Simulation summary

r2SCAN run on Pt3AgP [C2/m, No. 12] finished: unscreened Drude plasma frequency ħω_p = 4.27 eV, unscreened plasma energy (minimum over polarisation directions) = 3.85 eV, −ε_1/ε_2 at 633 nm = 0.12, absorptance averaged over the solar spectrum in the opaque limit = 43 %, T_vis of a 10 nm film = 30 %, energy width ΔE of the hyperbolic window = 0.00 eV
r2SCAN run on Zr2AgSn [P4/mmm, No. 123] finished: unscreened Drude plasma frequency ħω_p = 4.29 eV, unscreened plasma energy (minimum over polarisation directions) = 3.79 eV, lowest plasmon energy = 15.01 eV, absorptance averaged over the solar spectrum in the opaque limit = 45 %, T_vis of a 10 nm film = 33 %, energy width ΔE of the hyperbolic window = 0.00 eV
r2SCAN run on LaRhPt2Ga4 [R-3m, No. 166] finished: unscreened Drude plasma frequency ħω_p = 4.42 eV, unscreened plasma energy (minimum over polarisation directions) = 2.73 eV, lowest plasmon energy = 14.56 eV, −ε_1/ε_2 at 633 nm = 0.06, absorptance averaged over the solar spectrum in the opaque limit = 43 %, T_vis of a 10 nm film = 31 %
r2SCAN run on Ca6Mg2P [Fm-3m] finished: unscreened Drude plasma frequency ħω_p = 2.93 eV, lowest plasmon energy = 9.82 eV, −ε_1/ε_2 at 633 nm = 0.90, absorptance averaged over the solar spectrum in the opaque limit = 43 %, T_vis of a 10 nm film = 57 %, average imaginary part of the interband relative permittivity (800–2500 nm) = 20
r2SCAN run on BaIn8 [I4/mmm, No. 139] finished: unscreened Drude plasma frequency ħω_p = 5.17 eV, unscreened plasma energy (minimum over polarisation directions) = 4.61 eV, lowest plasmon energy = 10.63 eV, −ε_1/ε_2 at 633 nm = 1.0, absorptance averaged over the solar spectrum in the opaque limit = 21 %, T_vis of a 10 nm film = 13 %
r2SCAN run on YMg2Au2 [P2_1/m, No. 11] finished: unscreened Drude plasma frequency ħω_p = 4.20 eV, unscreened plasma energy (minimum over polarisation directions) = 3.76 eV, lowest plasmon energy = 11.22 eV, −ε_1/ε_2 at 633 nm = 0.66, absorptance averaged over the solar spectrum in the opaque limit = 33 %, T_vis of a 10 nm film = 34 %
r2SCAN run on LaPdPtGa [P-3m1] finished: unscreened Drude plasma frequency ħω_p = 4.74 eV, unscreened plasma energy (minimum over polarisation directions) = 3.66 eV, lowest plasmon energy = 12.28 eV, −ε_1/ε_2 at 633 nm = 0.16, absorptance averaged over the solar spectrum in the opaque limit = 40 %, T_vis of a 10 nm film = 41 %
r2SCAN run on Ta4SiSe8 [F-43m, No. 216] finished: unscreened Drude plasma frequency ħω_p = 1.42 eV, lowest plasmon energy = 0.71 eV, width of the transparency window above the plasmon = 0.00 eV, absorptance averaged over the solar spectrum in the opaque limit = 67 %, T_vis of a 10 nm film = 44 %, average imaginary part of the interband relative permittivity (800–2500 nm) = 4.6
r2SCAN run on HfNbCAs [P-6m2, No. 187] finished: unscreened Drude plasma frequency ħω_p = 2.24 eV, unscreened plasma energy (minimum over polarisation directions) = 2.04 eV, lowest plasmon energy = 20.94 eV, −ε_1/ε_2 at 633 nm = 0.04, absorptance averaged over the solar spectrum in the opaque limit = 46 %, T_vis of a 10 nm film = 28 %
r²SCAN+rVV10 run on Cu3TiTe4 [P-43m, No. 215] finished: unscreened Drude plasma frequency ħω_p = 2.42 eV, lowest plasmon energy = 3.75 eV, width of the transparency window above the plasmon = 0.00 eV, absorptance averaged over the solar spectrum in the opaque limit = 66 %, T_vis of a 10 nm film = 33 %, average imaginary part of the interband relative permittivity (800–2500 nm) = 3.2
r2SCAN run on TaMnIrPt [Pmmm, No. 47] finished: unscreened Drude plasma frequency ħω_p = 4.72 eV, unscreened plasma energy (minimum over polarisation directions) = 4.37 eV, absorptance averaged over the solar spectrum in the opaque limit = 44 %, T_vis of a 10 nm film = 14 %, energy width ΔE of the hyperbolic window = 0.00 eV, average imaginary part of the interband relative permittivity (800–2500 nm) = 23
r²SCAN+rVV10 run on La2SbO [P4/nmm, No. 129] finished: unscreened Drude plasma frequency ħω_p = 3.28 eV, unscreened plasma energy (minimum over polarisation directions) = 1.29 eV, lowest plasmon energy = 11.64 eV, absorptance averaged over the solar spectrum in the opaque limit = 65 %, T_vis of a 10 nm film = 53 %, energy width ΔE of the hyperbolic window = 0.40 eV
r2SCAN run on AuGa5 [C2/m, No. 12] finished: unscreened Drude plasma frequency ħω_p = 5.94 eV, unscreened plasma energy (minimum over polarisation directions) = 4.81 eV, lowest plasmon energy = 14.19 eV, −ε_1/ε_2 at 633 nm = 0.72, absorptance averaged over the solar spectrum in the opaque limit = 22 %, T_vis of a 10 nm film = 10 %
r2SCAN run on LaRh2SnAs [P4/nmm, No. 129] finished: unscreened Drude plasma frequency ħω_p = 3.56 eV, unscreened plasma energy (minimum over polarisation directions) = 3.03 eV, lowest plasmon energy = 14.92 eV, absorptance averaged over the solar spectrum in the opaque limit = 47 %, T_vis of a 10 nm film = 31 %, energy width ΔE of the hyperbolic window = 0.00 eV
r2SCAN run on LaYAgIn [F-43m] finished: unscreened Drude plasma frequency ħω_p = 2.22 eV, lowest plasmon energy = 11.41 eV, absorptance averaged over the solar spectrum in the opaque limit = 45 %, T_vis of a 10 nm film = 28 %, average imaginary part of the interband relative permittivity (800–2500 nm) = 35
r2SCAN run on Fe3Co4Pt [P4/mmm, No. 123] finished: unscreened Drude plasma frequency ħω_p = 6.01 eV, unscreened plasma energy (minimum over polarisation directions) = 5.95 eV, lowest plasmon energy = 14.55 eV, −ε_1/ε_2 at 633 nm = 0.25, absorptance averaged over the solar spectrum in the opaque limit = 35 %, T_vis of a 10 nm film = 21 %
r2SCAN run on SrMg [Pm-3m, No. 221] finished: unscreened Drude plasma frequency ħω_p = 4.71 eV, lowest plasmon energy = 8.14 eV, −ε_1/ε_2 at 633 nm = 0.32, absorptance averaged over the solar spectrum in the opaque limit = 35 %, T_vis of a 10 nm film = 37 %, average imaginary part of the interband relative permittivity (800–2500 nm) = 16
r2SCAN run on Y4RuAu3 [P4/mmm, No. 123] finished: unscreened Drude plasma frequency ħω_p = 4.86 eV, unscreened plasma energy (minimum over polarisation directions) = 4.76 eV, lowest plasmon energy = 12.11 eV, −ε_1/ε_2 at 633 nm = 0.22, absorptance averaged over the solar spectrum in the opaque limit = 40 %, T_vis of a 10 nm film = 39 %
r2SCAN run on LaFe2Al3 [P6/mmm, No. 191] finished: unscreened Drude plasma frequency ħω_p = 3.92 eV, unscreened plasma energy (minimum over polarisation directions) = 3.79 eV, lowest plasmon energy = 14.33 eV, absorptance averaged over the solar spectrum in the opaque limit = 46 %, T_vis of a 10 nm film = 23 %, energy width ΔE of the hyperbolic window = 0.00 eV
r2SCAN run on Ca2MgRh5B2 [P4/mbm, No. 127] finished: unscreened Drude plasma frequency ħω_p = 4.38 eV, unscreened plasma energy (minimum over polarisation directions) = 3.29 eV, lowest plasmon energy = 12.65 eV, −ε_1/ε_2 at 633 nm = 0.11, absorptance averaged over the solar spectrum in the opaque limit = 41 %, T_vis of a 10 nm film = 32 %
r2SCAN run on Ti2W [P-3m1, No. 164] finished: unscreened Drude plasma frequency ħω_p = 4.52 eV, unscreened plasma energy (minimum over polarisation directions) = 4.04 eV, lowest plasmon energy = 9.84 eV, −ε_1/ε_2 at 633 nm = 0.23, absorptance averaged over the solar spectrum in the opaque limit = 38 %, T_vis of a 10 nm film = 29 %
r2SCAN run on PaFe3B [Pm-3m, No. 221] finished: unscreened Drude plasma frequency ħω_p = 3.55 eV, lowest plasmon energy = 15.45 eV, absorptance averaged over the solar spectrum in the opaque limit = 47 %, T_vis of a 10 nm film = 17 %, average imaginary part of the interband relative permittivity (800–2500 nm) = 21
r2SCAN run on Sr2Pd6ZnB [R-3m, No. 166] finished: unscreened Drude plasma frequency ħω_p = 3.54 eV, unscreened plasma energy (minimum over polarisation directions) = 3.42 eV, −ε_1/ε_2 at 633 nm = 0.03, absorptance averaged over the solar spectrum in the opaque limit = 45 %, T_vis of a 10 nm film = 25 %, energy width ΔE of the hyperbolic window = 0.00 eV
r2SCAN run on Pd4Pt4In [I4/mmm] finished: unscreened Drude plasma frequency ħω_p = 5.71 eV, unscreened plasma energy (minimum over polarisation directions) = 5.45 eV, lowest plasmon energy = 22.03 eV, −ε_1/ε_2 at 633 nm = 0.82, absorptance averaged over the solar spectrum in the opaque limit = 26 %, T_vis of a 10 nm film = 23 %